Computed values

## CoNi7Ge4Si4 (Pm)
r2SCAN results
cell volume: 200.5 Å³
number of formula units Z: 1
volume per atom: 12.53 Å³